DFT results

With r2SCAN+U, we obtain for triclinic iron scandium titanium oxide (FeSc2TiO6) (space group P1) a ΔE to next VB (same spin) of 1.05 eV. Calculations on sarcopside-type Fe3(PO4)2 with r2SCAN+U yield a ΔE to next VB (same spin) of 0.00 eV and a splitting between the highest spin-up and highest spin-down valence states of 0.03 eV. With r2SCAN+U, we obtain for monoclinic strontium iron fluoride (SrFeF5) (space group C2/c) a ΔE to next VB (same spin) of 0.74 eV. With r2SCAN+rVV10, we obtain for Y7FeCl12 (space group R-3) a ΔE to next VB (same spin) of 0.07 eV.